[r²SCAN] HfInZr2 (space group P4/mmm): 5d-projected local density of states at the Fermi level per eV per hafnium atom = 0.79, 4d-projected local density of states at the Fermi level per eV per zirconium atom = 0.84, 5s-projected local density of states at the Fermi level per eV per indium atom = 0.014, 5p-projected local density of states at the Fermi level per eV per indium atom = 0.20
[r²SCAN] LaNiP (space group I41md): 5d-projected local density of states at the Fermi level per eV per lanthanum atom = 0.63, 4f-projected local density of states at the Fermi level per eV per lanthanum atom = 0.064, 3d-projected local density of states at the Fermi level per eV per nickel atom = 0.33, 3p-projected local density of states at the Fermi level per eV per phosphorus atom = 0.20